Computed values

compound; symmetry; case; theory; remark; result
PbTe2; Pa-3; (201) face; r²SCAN+rVV10; -; surface energy 0.35 J/m2
Nb4AsP3; Pm; Ge_As (site 2 of 2), 1 of 4 replaced; HSE06; doubtful: the cell isn't fully relaxed; theoretical gap between filled and empty levels 0.000 eV
MnSnF4; P-1; -; r²SCAN+U shifted to the HSE06 gap; -; "refractive index at 589 nm (at 54° from a) 1.74; refractive index at 589 nm (at 36° from a) 1.77; refractive index at 589 nm (at 4° from b) 1.81"
Fe2CoPd3; P2/m; -; EAM (force field); -; lowest optical phonon at the zone centre (negative if imaginary) 72.43 cm⁻¹